Simulation summary

Within r²SCAN, Cd2RuF8 [C2/m] is found to have a volume of the unit cell (Z = 2) of 308.0 Å³ and a volume per atom of 14.00 Å³.

Within GGA-PBE, LaLuRh6B4 [P6/mmm] is found to have a conventional cell volume of 161.7 Å³, a number of atoms in the cell of 12 and a volume per atom of 13.47 Å³.

Within r²SCAN, SrZn2F7 [Cmmm] is found to have a cell volume of 491.2 Å³ and a number of formula units Z of 4.

Within PET-MAD-S 1.6 (machine-learned potential), α-WC is found to have a volume of the conventional unit cell (Z = 1) of 21.06 Å³.

Cs2SnBr4Cl2 [I4/mmm] was studied in r²SCAN, where its volume of the conventional unit cell (Z = 2) equals 633.2 Å³.

HfPtS2Se2 [P3m1] was studied in MACE-MPA-0+D3(BJ) (machine-learned potential), where its unit cell volume (Z = 2) equals 257.2 Å³.

Within MACE-MPA-0 (machine-learned potential), ZnSnPSb [Pmm2] is found to have a unit-cell volume of 110.0 Å³ and a number of atoms in the cell of 4.

Within PET-OMat-S (machine-learned potential), Fe2Co2Cu5Au3 [Cm] is found to have a unit cell volume of 321.5 Å³ and a number of formula units Z of 2.

InAl2P2As [Imm2] was studied in r²SCAN, where its conventional cell volume equals 274.5 Å³ and its number of formula units Z equals 2.

Within r2SCAN+D4, LuOBr [P4/nmm] is found to have a unit-cell volume (6 atoms) of 118.6 Å³.

Within r²SCAN, NaCl-type GaAs is found to have a volume of the unit cell of 151.8 Å³ and a number of atoms in the cell of 8.

Within optB88-vdW, smithsonite (ZnCO3) [R-3c] is found to have a unit cell volume (hexagonal axes, Z = 6) of 287.5 Å³ and a volume per atom of 9.584 Å³.

NaU3O5S3 [P-62m] was studied in r²SCAN, where its cell volume equals 211.3 Å³, its number of atoms in the cell equals 12 and its volume per atom equals 17.61 Å³.

Na2In2SiS6 [Cc] was studied in r²SCAN, where its unit cell volume equals 1111 Å³ and its number of atoms in the cell equals 44.

Within r²SCAN, ScYTl2Te3S [Pm] is found to have a volume of the unit cell (Z = 1) of 251.3 Å³ and a volume per atom of 31.41 Å³.

Within r²SCAN, Pd5Pt4Bi [I4/mmm] is found to have a unit cell volume (40 atoms) of 636.0 Å³.

Within r²SCAN, CoRuAl [F-43m] is found to have a unit cell volume (Z = 4) of 186.8 Å³ and a volume per atom of 15.57 Å³.

Within GGA-PBEsol, In [I4/mmm] is found to have a unit cell volume of 51.07 Å³ and a number of atoms in the cell of 2.

RbCuC2 [P4/mmm] was studied in rSCAN, where its conventional cell volume equals 99.55 Å³ and its number of formula units Z equals 1.

Within HSE, NbWSi [Fmmm] is found to have a unit cell volume of 363.6 Å³, a number of atoms in the cell of 24 and a volume per atom of 15.15 Å³.

Zr2BiO2 [I4/mmm] was studied in MACE-MPA-0 (machine-learned potential), where its cell volume (Z = 2) equals 164.5 Å³ and its volume per atom equals 16.45 Å³.

Within GGA-PBE, NaLaTi2O6 [P4/mmm] is found to have a cell volume (10 atoms) of 119.3 Å³.

Within r²SCAN, Ti4MnSb2 [I4/mcm] is found to have a volume of the conventional unit cell of 534.8 Å³, a number of formula units Z of 4 and a volume per atom of 19.10 Å³.

Mg3ZrZn4 [P4/mmm] was studied in r²SCAN, where its unit cell volume (8 atoms) equals 139.0 Å³.

RaPbF6 [R-3m] was studied in r²SCAN, where its unit cell volume (hexagonal axes) equals 400.6 Å³ and its number of atoms in the cell equals 24.

ZnIn3BiTe4 [P1] was studied in GGA-PBEsol, where its unit cell volume equals 305.8 Å³ and its number of atoms in the cell equals 9.

Within CHGNet 0.3.0 (machine-learned potential), In3AlAs4 [Pm] is found to have a unit cell volume of 223.1 Å³ and a number of formula units Z of 1.

CdIr2Sn2 [P-3m1] was studied in HSE, where its unit-cell volume equals 96.22 Å³ and its number of formula units Z equals 1.

high-temperature cubic Ni3Sn was studied in r²SCAN, where its cell volume (Z = 4) equals 201.8 Å³.

RuPtAl2 [Fm-3m] was studied in r²SCAN, where its conventional cell volume (Z = 4) equals 216.8 Å³ and its volume per atom equals 13.55 Å³.

Within MACE-MPA-0 (machine-learned potential), ScAlO3 [P21/m] is found to have a cell volume (Z = 2) of 121.9 Å³.

FePt3 [P63/mmc] was studied in r²SCAN, where its conventional cell volume equals 117.8 Å³, its number of formula units Z equals 2 and its volume per atom equals 14.73 Å³.